| compound | symmetry | theory | result |
|---|---|---|---|
| fluorite-type NbH2 | Fm-3m | MACE-MPA-0 (machine-learned potential) | cell volume V (Z = 4) 94.37 Å³ |
| copper selenophosphate | I$\bar{4}$2m | r²SCAN+rVV10 | volume of the unit cell 322.6 Å³; number of atoms in the cell 16 |
| NbRu2 | P63/mmc | PBEsol | unit-cell volume 88.07 Å³; number of atoms in the cell 6 |
| Hf$_2$Zr$_3$N$_4$ | P$\bar{3}$m1 | r2SCAN | unit cell volume 119.2 Å³; number of atoms in the cell 9 |
| MgHfFe$_4$ | F$\bar{4}$3m | r2SCAN | volume of the unit cell 339.9 Å³; number of formula units Z 4 |
| PbSn$_2$C$_3$ | P3m1 | r2SCAN | unit-cell volume 101.3 Å³; number of atoms in the cell 6 |
| In$_3$GaS$_4$ | R3m | MACE-MPA-0+D3(BJ) (machine-learned potential) | conventional cell volume (hexagonal axes) 616.1 Å³; number of formula units Z 3; volume per atom 25.67 Å³ |
| AgTaSe$_2$S | Cmc2$_1$ | PBEsol | cell volume 392.2 Å³; number of formula units Z 4 |